Calculated properties

Crystal	Space group	Theory	Result
wurtzite CdTe	P63mc	PBE+D3(BJ)	volume of the conventional unit cell 138.6 Å³; number of atoms in the cell 4
Hf3Au	Pm-3n	DFT-PBEsol	cell volume V (8 atoms) 157.0 Å³